Ca4MgRu (space group C2/c, no. 15) was studied in r²SCAN, where its nearest neighbours (Ca–Ru) equals 2.91 Å and its nearest neighbours (Ca–Mg) equals 3.42 Å.

CoZn5 (space group P-62m) was studied in r²SCAN, where its volume equals 13.1 Å³/atom.

Within r²SCAN, Ni4RhPt5 (space group P4/mmm, no. 123) is found to have a mean Bader basin volume (Ni) of 9.9 Å³, a mean Bader basin volume (Rh) of 13.6 Å³ and a mean Bader basin volume (Pt) of 16.3 Å³.

Within vdW-DF2, Cs3SO4F (space group P-43m) is found to have a lowest optical phonon at the zone centre (negative if imaginary) of -32.73 cm⁻¹.

Hf2NbCo (space group P4/mmm, no. 123) was studied in r²SCAN, where its interband ε2 (0.5 eV) equals 52, its interband ε2 (0.75 eV) equals 53, its interband ε2 (1 eV) equals 43, its interband ε2 (1.25 eV) equals 35, its interband ε2 (1.5 eV) equals 32 and its interband ε2 (2 eV) equals 23.

The (001) surface of Ni(HNO3)(NO3)2 (space group Pc) was studied in r2SCAN+U+rVV10, where its surface energy equals 0.33 J/m2.

CsNiAcF6 (space group Imma) was studied in r2SCAN+U, where its net magnetic moment equals 0.00 μB/atom.

In2TeS2 (space group I41md) was studied in GW (G₀W₀@r2SCAN), where its calculated band gap equals 2.99 eV.

chalcopyrite Ga0.5Al0.5As(1 0 2) (top layer GaAlAs2, then GaAlAs2, from the bulk band edges) was studied in HSE, where its surface electron affinity equals 3.49 eV.

thortveitite (Sc2Si2O7) was studied in an optimally tuned hybrid, where its calculated band gap equals 7.97 eV.

La2PdPt6B (space group R-3m) was studied in r²SCAN, where its electrons per atom (filled shells, La 5d) equals 2.0, its band centre from the Fermi level (filled shells, La 5d) equals -3.07 eV, its electrons per atom (filled shells, La 4f) equals 0.2, its band centre from the Fermi level (filled shells, La 4f) equals -2.40 eV, its electrons per atom (filled shells, Pd 4d) equals 9.2 and its band centre from the Fermi level (filled shells, Pd 4d) equals -2.86 eV.

C5H6AgNO3 (space group P2_1, no. 4) was studied in r2SCAN+rVV10, where its mean electron effective mass equals 2.90 m_e.

Within r2SCAN+rVV10, a TiO2 (101) (I4_1/amd)/orthorhombic Gd3NbO7 (100) stack, lattice match 2 is found to have a work of separation of 1.59 J/m², a shortest distance across of 1.78 Å and an interface dipole of 2.60 eV.

Within r²SCAN, LiAsSe2 (space group Cc) is found to have an elastic constant (C46) of 0.1 GPa.

Within r2SCAN+rVV10, C6H6ClN3 (space group P2_1/c, no. 14) is found to have an energy above hull of 217 meV/atom, a cohesive energy of 4.87 eV/atom and a density of 1.54 g/cm³.

Within r²SCAN, ordered CaPd2Ga0.5Al1.5 (space group P-4m2, no. 115) is found to have an interband ε2 (3 eV) of 3.6 and an interband ε2 (5 eV) of 4.9.